Calculated properties

Compound; Symmetry; System; Functional; Remark; Result
Tl₂CeYS₄; P2/m, #10; -; r2SCAN+rVV10; -; "sizes of spin moments (with spin-orbit coupling, Ce) 0.97 μB; net spin moment (with spin-orbit coupling) 0.99 μB per formula unit"
Bi₁₄O₁₆(SeO₄)₅; C2, #5; electron carriers; r2SCAN + SOC; -; "highest power factor over relaxation time (300 K) 3.7 ×10¹⁰ W/(m K² s); highest power factor over relaxation time (600 K) 6.6 ×10¹⁰ W/(m K² s); highest power factor over relaxation time (900 K) 8.7 ×10¹⁰ W/(m K² s)"
Ca₂Ir₄ZnSi₃; P4̄m2, #115; -; DFT-HSE06; -; formation energy -0.88 eV per atom
rhombohedral tetraboron carbide; -; N(C), Wyckoff position 6c at (0, 0, 0.11), growth conditions giving the defect its lowest formation energy; r2SCAN with HSE06 band edges; -; formation energy with Fermi level in mid gap 2.73 eV
NaBa₃RuIrO₉; P6₃mc, #186; -; DFT-r2SCAN; -; "sizes of spin moments (with spin-orbit coupling, Ru) 1.31 μB; sizes of spin moments (with spin-orbit coupling, Ir) 0.96 μB; net spin moment (with spin-orbit coupling) 0.12 μB per formula unit"
MgCdO₂; R3̄m, #166; V(Cd), at the allowed chemical potentials that minimize its formation energy; r2SCAN with HSE06 band edges; -; "formation energy with Fermi level at valence band top (charge +2) 2.55 eV; formation energy with Fermi level at valence band top (charge +1) 3.73 eV; formation energy with Fermi level at valence band top (charge 0) 3.96 eV; formation energy with Fermi level at valence band top (charge -1) 4.12 eV; formation energy with Fermi level at valence band top (charge -2) 5.08 eV"
HfTa(PO₄)₃; R3c, #161; -; r2SCAN shifted to the HSE06 gap; -; "onset of direct absorption at 1 per μm 5.58 eV; theoretical onset above band gap 0.04 eV; onset of direct absorption at 10 per μm 5.86 eV; direct absorption at 589 nm 0.00 per μm; efficiency of an ideal solar cell 0.5 μm thick by direct absorption 0.0 %"
D022 TaPd3; I4/mmm; +3% biaxial strain in the (001) plane; CHGNet 0.3.0 (machine-learned potential); without LO-TO splitting; highest zone-center phonon frequency 156 cm⁻¹